DFT results

Hf2Ti3MoN6 (No. 164)
functional: PET-MAD-S 1.6 (machine-learned potential)
volume of the unit cell: 123.9 Å³
number of formula units Z: 1

Sc2Si3 (No. 191)
functional: r²SCAN
unit-cell volume: 178.3 Å³
number of formula units Z: 2
volume per atom: 17.83 Å³

W5Mo2 (No. 69)
functional: GGA-PBE
volume of the unit cell (28 atoms): 449.9 Å³
volume per atom: 16.07 Å³

V2NiRu7Si6 (No. 42)
functional: MACE-MPA-0 (machine-learned potential)
conventional cell volume (Z = 4): 811.7 Å³

NdCu2Ge2 (No. 139)
functional: r²SCAN
unit cell volume: 174.6 Å³
number of formula units Z: 2

SnGeO4 (No. 119)
functional: rigid-ion Morse (force field)
unit cell volume: 140.3 Å³
number of formula units Z: 2
volume per atom: 11.69 Å³

WNbSi2 (Pmc21)
functional: SevenNet-0 (machine-learned potential)
volume of the conventional unit cell: 120.3 Å³
number of formula units Z: 2

TbMnMo5S8 (No. 1)
functional: r²SCAN
volume of the unit cell (15 atoms): 275.7 Å³

TaRu4 (No. 87)
functional: SOGGA11
conventional cell volume: 146.0 Å³
number of formula units Z: 2

Rh2Al3 (No. 164)
functional: PET-OMat-S (machine-learned potential)
unit-cell volume: 78.05 Å³
number of atoms in the cell: 5

YZnSiN3 (No. 9)
functional: revPBE
cell volume V: 309.1 Å³
number of atoms in the cell: 24

NbMoTe4 (No. 187)
functional: rVV10
cell volume (Z = 1): 163.6 Å³
volume per atom: 27.27 Å³

RbHf9N10 (No. 187)
functional: r²SCAN
cell volume V: 248.4 Å³
number of atoms in the cell: 20

Mg5BeNiO8 (No. 71)
functional: HSE
unit-cell volume: 273.4 Å³
number of formula units Z: 2

Fe5Ni6Ga (No. 12)
functional: r²SCAN
unit cell volume: 271.9 Å³
number of atoms in the cell: 24

ScIn3S6 (No. 148)
functional: GGA-PBEsol
unit cell volume (hexagonal axes, 60 atoms): 1296 Å³
volume per atom: 21.59 Å³

Rb3NaAu2P2 (Pm)
functional: r2SCAN+rVV10
unit cell volume: 228.6 Å³
number of formula units Z: 1
volume per atom: 28.57 Å³

ordered Mg0.5Zn0.5O (No. 115)
functional: r²SCAN
volume of the unit cell: 47.27 Å³
number of atoms in the cell: 4

Zr2As3PS12 (No. 6)
functional: r²SCAN
volume of the conventional unit cell (18 atoms): 485.4 Å³
volume per atom: 26.97 Å³

In2TeSe (P4/mmm)
functional: PET-MAD-S 1.6 (machine-learned potential)
unit cell volume: 110.7 Å³
number of formula units Z: 1

body-centered cubic Mo
functional: GGA-PBE
unit cell volume (2 atoms): 31.63 Å³

Ga3Al3N5Sb (No. 156)
functional: PET-OMat-S (machine-learned potential)
unit cell volume (Z = 1): 163.9 Å³

Ru3AlNi2 (No. 156)
functional: HSE
unit-cell volume (6 atoms): 75.07 Å³

Tl2GeO3 (No. 64)
functional: r²SCAN
cell volume: 910.1 Å³
number of atoms in the cell: 48

pyrochlore Tb2Sn2O7
functional: r2SCANh
unit cell volume (Z = 8): 1121 Å³
volume per atom: 12.74 Å³

wurtzite AlP (No. 186)
functional: PW91
cell volume V (4 atoms): 84.64 Å³

ThGeS (No. 129)
functional: r²SCAN
cell volume (Z = 2): 135.7 Å³

Co2ZrTi2Ge4 (No. 12)
functional: GGA-PBEsol
volume of the conventional unit cell (18 atoms): 266.3 Å³

TaSb2 (No. 12)
functional: GGA-PBE
unit cell volume (Z = 4): 276.2 Å³
volume per atom: 23.02 Å³

Fe3Co4Pt5 (No. 47)
functional: EAM (force field)
unit cell volume: 150.4 Å³
number of formula units Z: 1

RhAsO4 (No. 109)
functional: r2SCAN+rVV10
cell volume V (Z = 4): 237.8 Å³

ZnSb2S (No. 160)
functional: rVV10
unit cell volume (hexagonal axes): 343.0 Å³
number of formula units Z: 3